Calculations on the Cr₄Al₁₁ (101̄) surface (space group P1̄, #2) (outermost layer Al, subsurface Al and CrAl₃) with DFT-r2SCAN yield an atom-projected moment m of the Cr atoms closest to the surface of 3.11 Bohr magnetons.
With DFT-r2SCAN, we obtain for the GdTa₃O₉ (001) surface (space group C2/m, #12) (outermost layer Gd, subsurface 2 O) an atom-projected moment m of the Gd atoms closest to the surface of 6.83 Bohr magnetons.
Calculations on the (113) surface of TiNb4 (space group Fmmm) (ending in Nb over Nb and Ti) with DFT-r2SCAN yield an atom-projected moment m of the Ti atoms closest to the surface of 0.92 Bohr magnetons.
Calculations on the BiCo₂BP₂O₁₀ (100) surface (space group P2₁/m, #11) (outermost layer B (out of BO₂), subsurface 2 O, 2 O (out of BO₂) and O) with r2SCAN+U yield an atom-projected moment m of the Co atoms closest to the surface of 2.61 Bohr magnetons.
Calculations on the Tutton salt Rb₂Mn(SO₄)₂·6H₂O (001) surface (outermost layer H (out of OH₂), subsurface a half layer of H, OH (out of OH₂) and 2 O) with r2SCAN+U yield an atom-projected moment m of the Mn atoms closest to the surface of 4.28 Bohr magnetons.
With DFT-r2SCAN, we obtain for the Dy₃Fe₂Si₃ (010) surface (space group Cmcm, #63) (outermost layer 2 Dy, subsurface 2 Si) (remark: 4f moments left out) an atom-projected moment m of the Fe atoms closest to the surface of 2.25 Bohr magnetons.
Calculations on the ZnMnScS₄ (011) surface (space group Imma, #74) (outermost layer a half layer of Mn, subsurface Zn) with DFT-r2SCAN yield an atom-projected moment m of the Mn atoms closest to the surface of 4.09 Bohr magnetons.
With DFT-r2SCAN, we obtain for the A15 trichromium silicide (100) surface (outermost layer a half layer of Cr, subsurface Cr₂Si) an atom-projected moment m of the Cr atoms closest to the surface of 3.45 Bohr magnetons.
Calculations on the FeTi₂(PO₄)₃ (101̄4) surface (space group R3̄c, #167) (outermost layer O, subsurface TiO) with DFT-r2SCAN yield an atom-projected moment m of the Ti atoms closest to the surface of 0.63 Bohr magnetons and an atom-projected moment m of the Fe atoms closest to the surface of 3.32 Bohr magnetons.
Calculations on the (0001) surface of Ba3CaIr2O9 (space group P-3m1) (ending in half a plane of Ca over Ba) with DFT-r2SCAN yield an atom-projected moment m of the Ir atoms closest to the surface of 0.77 Bohr magnetons.
With DFT-r2SCAN, we obtain for the (110) surface of IrF₄ (iridium tetrafluoride) (space group Fdd2, #43) (outermost layer a half layer of F, subsurface a half layer of F and F) an atom-projected moment m of the Ir atoms closest to the surface of 0.43 Bohr magnetons.
Calculations on the YCoC (001) surface (space group P4₂/mmc, #131) (outermost layer a half layer of CoC, subsurface Y) with DFT-r2SCAN yield an atom-projected moment m of the Co atoms closest to the surface of 1.59 Bohr magnetons.
Calculations on the (110) surface of Cu2ScO4 (space group C2/c) (ending in half a plane of Cu over ScO) with DFT-r2SCAN yield an atom-projected moment m of the Cu atoms closest to the surface of 0.31 Bohr magnetons.
Calculations on the InV₂O₅ (100) surface (space group Cmcm, #63) (outermost layer InV₂O₅, subsurface InV₂O₅) with DFT-r2SCAN yield an atom-projected moment m of the V atoms closest to the surface of 1.33 Bohr magnetons.
Calculations on the U₂O₂Te (101) surface (space group I4/mmm, #139) (outermost layer U, subsurface O) with DFT-r2SCAN yield an atom-projected moment m of the U atoms closest to the surface of 2.14 Bohr magnetons.
With DFT-r2SCAN, we obtain for the (100) surface of HfNi5 (space group F-43m) (ending in half a plane of Ni over 2 Ni) an atom-projected moment m of the Ni atoms closest to the surface of 0.71 Bohr magnetons.
Calculations on the NiGeO₃ (101̄4) surface (space group R3̄, #148) (outermost layer O, subsurface 2 O) with r2SCAN+U yield an atom-projected moment m of the Ni atoms closest to the surface of 1.66 Bohr magnetons.
Calculations on the pyrochlore yttrium iridate (100) surface (outermost layer a half layer of Y₂Ir₂, subsurface O) with DFT-r2SCAN yield an atom-projected moment m of the Ir atoms closest to the surface of 0.34 Bohr magnetons.
With r2SCAN+U+rVV10, we obtain for the K₂Co(CO₃)₂·4H₂O (101̄) surface (space group P2₁/c, #14) (outermost layer 2 H, subsurface a half layer of O₄H₄, O and KC) an atom-projected moment m of the Co atoms closest to the surface of 2.62 Bohr magnetons.
With DFT-r2SCAN, we obtain for the (111) surface of Heusler Co2FeGe (space group Fm-3m) (ending in half a plane of Ge over Co) an atom-projected moment m of the Co atoms closest to the surface of 1.73 Bohr magnetons and an atom-projected moment m of the Fe atoms closest to the surface of 3.05 Bohr magnetons.
Calculations on the Gd₂GeO₅ (100) surface (space group P2₁/c, #14) (outermost layer 2 O, subsurface Gd) with DFT-r2SCAN yield an atom-projected moment m of the Gd atoms closest to the surface of 6.82 Bohr magnetons.
Calculations on the LaMg₂Ni₉ (0001) surface (space group R3̄m, #166) (outermost layer a half layer of Ni, subsurface Mg) with DFT-r2SCAN yield an atom-projected moment m of the Ni atoms closest to the surface of 0.65 Bohr magnetons.
Calculations on the beta-rhenium tetrachloride (010) surface (outermost layer 2 Cl, subsurface 2 Cl) with r2SCAN+rVV10 yield an atom-projected moment m of the Re atoms closest to the surface of 1.26 Bohr magnetons.
Calculations on the Fe₇Zn (101) surface (space group I4/mmm, #139) (outermost layer a half layer of Zn, subsurface Fe) with DFT-r2SCAN yield an atom-projected moment m of the Fe atoms closest to the surface of 2.98 Bohr magnetons.